Calculated properties

formula, symmetry, theory, E(VB) − E(VB−1) [eV]
AlNaSeS, Cc, r2SCAN, 0.17
Rb2LiRh3F12, R-3m, r2SCAN, 0.01
C15H13KN2OS2, P-1, r2SCAN+rVV10, 0.10
CaMgTaN3, P21/m, r2SCAN, 0.13
HgFrCl2, I4mm, r2SCAN+rVV10, 0.84
RhZr6Br15, Im-3m, r2SCAN+rVV10, 0.00
zirconium(IV) sulfide, P63/mmc, r2SCAN+rVV10, 0.36
C26H38N2, P-1, r2SCAN+rVV10, 0.00
ErLiCs2Br6, R-3m, r2SCAN+rVV10, 0.00
sodium antimony disulfide, C2/m, r2SCAN, 0.19
Sc2BiNa3Se6, C2/m, r2SCAN, 0.14
Na2LiIrCl6, R3, r2SCAN, 0.00
C12H19N3O3, P21, r2SCAN+rVV10, 0.00
Sr2PoO4, Pbam, r2SCAN, 0.16
Ba2InAlO5, Imma, r2SCAN, 0.60
Ga2InNaBr8, P-3, r2SCAN+rVV10, 0.01
MoCrBiNaO8, I-4, r2SCAN, 0.33
AlGa2ScS6, C2/c, r2SCAN, 0.34
HgPbTl2Cl4, C2/m, r2SCAN+rVV10, 1.30
C8H10O4, P21/c, r2SCAN+rVV10, 0.00
K2CuBr3, Pnma, r2SCAN+rVV10, 0.00
pseudowollastonite-type barium germanate, -, r2SCAN, 0.00
SrK4P2S8, Ibam, r2SCAN+rVV10, 0.00
ZnK2Rb2Sb2, R-3m, r2SCAN+rVV10, 0.00